DFT results

Calculations on NaSc(HPO4)2 (Cc) with r2SCAN shifted to the HSE06 gap yield a static refractive index n(0) of 1.58, an ε_∞ of 2.50, a RI at 589 nm of 1.60, a Δn(λ → ∞) of 0.019, an optical birefringence at 589 nm of 0.020 and an Abbe number of 66.
With r2SCAN+rVV10 shifted to the HSE06 gap, we obtain for InSbSe3 (Pnma) a static refractive index n(0) of 3.30, an ε_∞ of 10.9, a RI at 589 nm of 4.14, a Δn(λ → ∞) of 0.193, an optical birefringence at 589 nm of 0.513 and a photon energy at which the direct absorption coefficient reaches 1 μm⁻¹ of 1.79 eV.
Calculations on Hg3MnBr8 (R-3m) with r2SCAN+U+rVV10 shifted to the HSE06 gap yield a static refractive index n(0) of 2.15, an ε_∞ of 4.61, a RI at 589 nm of 2.25, a Δn(λ → ∞) of 0.050, an optical birefringence at 589 nm of 0.053 and a photon energy at which the direct absorption coefficient reaches 1 μm⁻¹ of 3.20 eV.
Calculations on BaPdF5 (C2/c) with r2SCAN shifted to the HSE06 gap yield a static refractive index n(0) of 2.00, an ε_∞ of 3.98, a RI at 589 nm of 2.26, a Δn(λ → ∞) of 0.776, an optical birefringence at 589 nm of 1.320 and a photon energy at which the direct absorption coefficient reaches 1 μm⁻¹ of 3.00 eV.
Calculations on PbMgCdF6 (P-31c) with r2SCAN shifted to the HSE06 gap yield a static refractive index n(0) of 1.58, an ε_∞ of 2.50, a RI at 589 nm of 1.60, a Δn(λ → ∞) of 0.011, an optical birefringence at 589 nm of 0.011 and an Abbe number of 45.
With r2SCAN shifted to the HSE06 gap, we obtain for Pb2Pm2O7 (Fd-3m) (remark: 4f levels left out) a static refractive index n(0) of 2.18, an ε_∞ of 4.74, a RI at 589 nm of 2.28, a photon energy at which the direct absorption coefficient reaches 1 μm⁻¹ of 2.92 eV, a computed optical absorption onset relative to E_g of 0.70 eV and a photon energy at which the direct absorption coefficient reaches 10 μm⁻¹ of 3.47 eV.
Calculations on TbAgTe2 (P-421m) with r2SCAN+rVV10 shifted to the HSE06 gap yield a static refractive index n(0) of 3.08, an ε_∞ of 9.51, a RI at 589 nm of 3.76, a Δn(λ → ∞) of 0.088, an optical birefringence at 589 nm of 0.091 and a photon energy at which the direct absorption coefficient reaches 1 μm⁻¹ of 1.91 eV.
With r2SCAN+rVV10 shifted to the HSE06 gap, we obtain for Cs3Pd2Cl7 (I4/mmm) a static refractive index n(0) of 2.54, an ε_∞ of 6.47, a RI at 589 nm of 4.48, a Δn(λ → ∞) of 0.485, an optical birefringence at 589 nm of 2.327 and a photon energy at which the direct absorption coefficient reaches 1 μm⁻¹ of 2.20 eV.